{"compound": "In2Ni3Ge", "space_group": "P6/mmm", "method": "r2SCAN", "volume of the conventional unit cell (Z = 1) [Å³]": 96.27}
{"compound": "CePbK2S4", "space_group": "P2/m", "method": "r²SCAN+rVV10", "volume of the conventional unit cell (8 atoms) [Å³]": 219.5}